Calculated properties

Crystal & Symmetry & Theory & Unscreened plasma frequency [eV] & Fermi velocity vF (rms) [×10⁵ m/s] & Product of electrical resistivity ρ and carrier mean free path λ [×10⁻¹⁶ Ω m²] & Minimum plasma frequency [eV] & Largest intraband plasma frequency [eV] & ρλ product along the best axis [×10⁻¹⁶ Ω m²] \\
\hline
V-Ir-Pd compound V2Ir5Pd & Amm2 & r2SCAN & 3.89 & 3.96 & 14.5 & 3.68 & 4.02 & 13.6 \\
YSc6Zr2 & P-6m2 & r2SCAN & 2.30 & 2.51 & 24.6 & 0.68 & 2.78 & 17.0 \\
V4Mn5Zn & P4/mmm & r2SCAN & 3.22 & 3.41 & 21.3 & 0.16 & 3.94 & 14.2 \\
InBa2TeS5 & Cmc21 & r2SCAN+rVV10 & 1.85 & 7.53 & 108 & 0.05 & 3.21 & 36.1 \\